DFT results

Q: What does MACE-MPA-0 (machine-learned potential) give for TiRhCu [C2/c] (+4.5% biaxial strain in the (010) plane)?
A: The softest optical mode frequency at q = 0 (negative if unstable) is 41.80 cm-1.

Task: estimate the r2SCAN+U result for LiMnPO4·H2O [Pna21].
Answer: distance to the convex hull 33 meV per atom and D<sub>calc</sub> 2.57 g/cm3

Q: What does PET-OMat-S (machine-learned potential) give for CdCN<sub>2</sub> [No. 119]?
A: The softest optical mode frequency at q = 0 (negative if unstable) is 120.0 cm-1.

Task: estimate the r²SCAN result for CrPd5Au6 [Immm].
Answer: ΔE<sub>f</sub> -0.1 eV/atom

Task: estimate the r2SCAN+rVV10 result for Ba3Sb2O [Pbam].
Answer: highest phonon frequency ω<sub>max</sub> 347 cm-1, mean phonon frequency 118 cm-1, Θ<sub>D</sub> from the first moment of the phonon DOS 226 K, widest gap in the phonon density of states 42 cm-1, zero-point energy (ZPE) 21.9 meV per atom and specific heat capacity at constant volume c<sub>V</sub> (T = 298 K) 0.215 kJ/(kg K)

Q: What does r²SCAN give for Ca3WO6 [R-3]?
A: The energy separation between the two highest valence bands is 0.01 eV.

Task: estimate the r²SCAN result for Mo<sub>3</sub>VN<sub>4</sub> [No. 187] (+3.6% shear, axes [0001] and [1-100]) (remark: doubtful).
Answer: ρ(300 K) 31 uOhm cm

Task: estimate the r²SCAN result for SnAlZr<sub>4</sub> [No. 97].
Answer: g(E<sub>F</sub>) 0.78 per eV per atom

Q: What does r²SCAN give for Ag2SnGeS4 [Pmn21]?
A: The elastic modulus c<sub>44</sub> is 5.0 GPa, the elastic modulus c<sub>55</sub> is 14.9 GPa and the elastic modulus c<sub>66</sub> is 10.5 GPa.

Task: estimate the r2SCAN+rVV10 result for In<sub>4</sub>ZnP<sub>4</sub>S [No. 160].
Answer: conduction-band effective mass 0.11 m₀

Q: What does HSE give for CoPS [No. 31] (-1% uniaxial deformation along [100]) (remark: without LO-TO splitting)?
A: The maximum zone-center phonon frequency (no LO-TO splitting) is 505 cm-1.

Task: estimate the r2SCAN+rVV10 result for rhombohedral B<sub>13</sub>C<sub>2</sub>(01-15) grown on tetragonal FePt(101).
Answer: ideal work of separation (W<sub>sep</sub>) 3.82 J m-2, smallest cross-interface atomic separation 1.94 Å and contact potential 0.92 eV